Simulation summary

| Formula | Symmetry | Method | Result |
|---|---|---|---|
| Ge₂Si | Fm3̄m | MACE-MPA-0 (machine-learned potential) | unit-cell volume 234.5 Å³; number of formula units Z 4; volume per atom 19.54 Å³ |
| K₂MoBr₅I | I4mm | SevenNet-l3i5 (machine-learned potential) | unit-cell volume (Z = 2) 629.5 Å³ |
| WAg₃ | Pm3̄m | r²SCAN | unit-cell volume 67.98 Å³; number of formula units Z 1 |
| Zr₄CoNi | Cmme | r²SCAN | unit-cell volume 438.2 Å³; number of atoms in the cell 24 |